Simulation summary

Cs2SbHCl6 (Cm, #8); r2SCAN+rVV10; field gradient Vzz (Cs) 2.87 ×10²¹ V/m²; field gradient's asymmetry (Cs) 0.84; quadrupole coupling size (Cs) 0.238 MHz; highest NQR line (Cs) 0.047 MHz; field gradient Vzz (Sb) -9.97 ×10²¹ V/m²; field gradient's asymmetry (Sb) 0.58
Al2B2SbAs3 (Cm, #8); r2SCAN; volume 19.4 Å³ per atom